Simulation summary

Task: estimate the WC result for CaCN2 (space group R-3m) (+0.75% biaxial strain in the (0001) plane).
Answer: lowest zone-center optical phonon frequency (negative if imaginary) 254.0 cm-1

Task: estimate the GGA-PBEsol result for hcp Mg (+1% equibiaxial strain in (0001)).
Answer: lowest zone-center optical phonon frequency (negative if imaginary) 129.2 cm-1, basal-plane ρe-ph at 300 K 4.136 uOhm cm, phonon-induced electrical resistivity in the c direction at 300 K 3.696 uOhm cm, dimensionless electron–phonon coupling λel-ph 0.252 and conduction-electron mean free path at 300 K 25.20 nm
When unstrained Mg (P63/mmc) is measured, the resistivity is 3.94 μΩ cm (single crystal, along c, 300 K) and the electron–phonon coupling constant is 0.35. When unstrained Mg (hcp, P63/mmc) is measured, the resistivity is 4.5 μΩ cm (in the basal plane, 293 K).

Q: What does r²SCAN give for Al2AsP (space group R-3m)?
A: The lowest zone-center optical phonon frequency (negative if imaginary) is 129.6 cm-1.

Task: estimate the r²SCAN result for hcp Cd (space group P63/mmc) (+1.5% shear strain between [0001] and [11-20]).
Answer: lowest zone-center optical phonon frequency (negative if imaginary) 36.26 cm-1